At the r2SCAN+U level, orthorhombic copper zinc oxide Cu₂ZnO₃ (F222, No. 22) shows a stabilization energy of the best altermagnetic state over the best non-altermagnetic state of -2.1 meV per magnetic atom.
According to r2SCAN with HSE06 band edges, Gd on Cu's site in Cu2WO4 (P-1) (site 2i at 0.22 0.7 0.4) (remark: further charges may be stable) has a ZPL for capture of a valence-band hole (initial charge state +1) of 1.37 eV, a reorganization energy for hole capture by the q = +1 defect of 0.32 eV, a ⟨ħω⟩ (h⁺ capture, initial q = +1) of 70 meV, a lower bound on the HR factor for hole capture at charge +1 of 4.7, a classical barrier height Eb for nonradiative h⁺ capture at q = +1 of 0.84 eV and an emission maximum assuming radiative hole capture by a center of charge +1 of 1.05 eV.